r²SCAN run on Ca2Au5Zn5 [No. 47] finished: unit cell volume (12 atoms) = 224.0 Å³, volume per atom = 18.67 Å³
r2SCAN+rVV10 run on Ba2Bi2Se5 [No. 46] finished: unit cell volume = 1246 Å³, number of atoms in the cell = 36